Computed values

Crystal, Space group, Method, Result
Pt3IrSc2Si4, P-4m2, r²SCAN, "electrons per atom (filled shells, Si 3p) 2.9; band centre from the Fermi level (filled shells, Si 3p) -4.65 eV"
Ru2SrSb2, I4/mmm, r²SCAN, "electrons per atom (filled shells, Ru 4d) 7.7; band centre from the Fermi level (filled shells, Ru 4d) -2.22 eV; electrons per atom (filled shells, Sb 5s) 1.6; band centre from the Fermi level (filled shells, Sb 5s) -10.30 eV; electrons per atom (filled shells, Sb 5p) 3.5; band centre from the Fermi level (filled shells, Sb 5p) -3.95 eV"
BaLaAlTe4, P21/m, r2SCAN+rVV10, "electrons per atom (filled shells, Te 5s) 1.7; band centre from the valence band top (filled shells, Te 5s) -10.74 eV; electrons per atom (filled shells, Te 5p) 4.7; band centre from the valence band top (filled shells, Te 5p) -2.19 eV"
Ga5FeSc3, Amm2, r²SCAN, "electrons per atom (filled shells, Sc 3d) 1.9; band centre from the Fermi level (filled shells, Sc 3d) -1.81 eV; electrons per atom (filled shells, Fe 3d) 6.8; band centre from the Fermi level (filled shells, Fe 3d) -2.24 eV; electrons per atom (filled shells, Ga 4s) 1.1; band centre from the Fermi level (filled shells, Ga 4s) -6.94 eV"
Sb4O5Cl2, P21/c, r2SCAN+rVV10, "electrons per atom (filled shells, Sb 5s) 1.6; band centre from the valence band top (filled shells, Sb 5s) -6.48 eV; electrons per atom (filled shells, Sb 5p) 1.5; band centre from the valence band top (filled shells, Sb 5p) -4.07 eV; electrons per atom (filled shells, O 2p) 5.0; band centre from the valence band top (filled shells, O 2p) -3.85 eV"
Ga3Mo4V2C3, C2/c, r²SCAN, "electrons per atom (filled shells, Ga 4p) 2.2; band centre from the Fermi level (filled shells, Ga 4p) -3.65 eV; electrons per atom (filled shells, C 2p) 3.1; band centre from the Fermi level (filled shells, C 2p) -5.42 eV"
RhTlCl6, C2, r2SCAN+rVV10, "electrons per atom (filled shells, Tl 6s) 1.1; band centre from the valence band top (filled shells, Tl 6s) -6.08 eV; electrons per atom (filled shells, Tl 6p) 1.3; electrons per atom (filled shells, Rh 4d) 7.6; band centre from the valence band top (filled shells, Rh 4d) -2.26 eV; electrons per atom (filled shells, Cl 3p) 5.3"
Mo2O13P3, P21/c, r2SCAN+U, "electrons per atom (filled shells, Mo 4d) 3.4; band centre from the valence band top (filled shells, Mo 4d) -5.39 eV; electrons per atom (filled shells, P 3p) 1.0; band centre from the valence band top (filled shells, P 3p) -6.70 eV; electrons per atom (filled shells, O 2p) 4.9; band centre from the valence band top (filled shells, O 2p) -4.32 eV"